According to r2SCAN+DMFT at 600 K with a fixed double counting, paramagnetic, NiSi<sub>2</sub> (Fm-3m, no. 225) has an E<sub>g</sub> (DMFT, paramagnetic) of 0.0 eV, a DMFT mass enhancement of 1.07, a Sommerfeld parameter γ per f.u. in dynamical mean-field theory (DMFT) of 1.9 mJ/(mol K²), a largest instantaneous local magnetic moment along one axis from DMFT of 0.95 Bohr magnetons and a DMFT long-time local moment along one axis in the paramagnetic state, maximum over sites of 0.04 Bohr magnetons. According to PBEsol+DMFT at 600 K with a fixed double counting, paramagnetic, Co<sub>4</sub>Ni<sub>8</sub>CuZn<sub>3</sub> (Pm-3m, no. 221) (double counting: fixed, kelvin: 600) has an E<sub>g</sub> (DMFT, paramagnetic) of 0.0 eV, a DMFT long-time local moment along one axis in the paramagnetic state, maximum over sites of 1.70 Bohr magnetons and a largest instantaneous local magnetic moment along one axis from DMFT of 1.88 Bohr magnetons.